DFT results

When 1T-rhodium ditelluride is calculated with r²SCAN+rVV10, the maximum phonon frequency is 198 cm-1, the centroid of the phonon DOS is 128 cm-1, the first-moment Debye temperature is 245 K, the widest gap in the phonon density of states is 11 cm-1, the zero-point vibrational energy (ZPVE) is 23.8 meV/atom and the specific heat at constant volume at 298 K is 0.202 J/(g K). We ran DFT (r2SCAN) on RbNpWO6 [Imma] and found that its μ_0M is 0.15 T. We ran PET-OMat-S (machine-learned potential) on YZn4Ga2 [Cmmm] (P = 5 GPa) and found that its average volume per atom is 16.5 A^3/atom. We ran DFT-PBEsol on Sr3Ca2ZrIr [P4/nmm] (wavelength: 633, thickness: 10) and found that its b* is 18, its chroma C* is 18, its fraction of incident solar radiation absorbed by a flat surface is 42 %, its daylight transmittance at a film thickness of 10 nm is 53 %, its bandwidth of hyperbolic dispersion is 0.00 eV and its difference in reflectivity between polarization directions at a wavelength of 633 nm is 7 points. When TaMo3Fe8 [P3m1] is calculated with DFT (r2SCAN), the μ_0M is 1.54 T and the spin polarization of the density of states at the Fermi level is 2 %. When the (0001) face of o-MAX TiMo2AlC2 (top layer Al, then Mo and, on the other side, top layer Mo, then C) is calculated with DFT (r2SCAN), the mean E_surf is 2.44 J/m2 and the average isotropic surface stress (positive = tensile) is 2.9 N/m. When SnPtS4 [P-4m2] is calculated with LAK (remark: doubtful: it includes the strain energy of another functional's geometry), the energy relative to the Imma ordering is -5.334 meV/atom. We ran hybrid DFT (HSE06) on Nb3WO6 [R3] and found that its theoretical energy band gap is 0.00 eV. When RuSi4P4 [P1] (light: lamp, lifetime: 1, gap: G0W0, bands: semilocal) is calculated with a photovoltaic cell's simulation (drift-diffusion, with G0W0's gap and AMSET on r²SCAN's bands), the PV cell efficiency (lamp illumination) is 3.82 %, the PV cell open circuit voltage under lamp irradiation is 0.83 V, the short-circuit current density J_sc normalized to lamp irradiance is 60 mA/W and the PV cell fill factor in lamplight is 77 %. We ran rVV10 on HfRuI6 [P-31m] ((0001) biaxial strain, ε = +0.75%) and found that its average volume per atom is 36.2 A^3/atom. We ran DFT (r2SCAN) on Ca8Pd3Pt2 [Cmmm] and found that its Ca-3d N(E_F) per eV per Ca atom is 0.25, its Pd-4d N(E_F) per eV per Pd atom is 0.065 and its Pt-5d N(E_F) per eV per Pt atom is 0.048. When MgMn4O4F6 [P1] is calculated with r²SCAN+U, the stiffness coefficient c24 is 2.3 GPa, the stiffness coefficient c25 is 4.3 GPa, the stiffness coefficient c26 is 2.6 GPa, the stiffness coefficient c34 is 38.7 GPa, the stiffness coefficient c35 is 5.8 GPa and the stiffness coefficient c36 is -7.4 GPa.